First-principles data

formula & space group & system & method & hole DOS effective mass (G0W0) [m0] \\
\hline
RhSCl & #186 & start: r²SCAN, carriers: holes & G0W0@r2SCAN, with spin-orbit coupling where it matters, at 300 K & 3.97 \\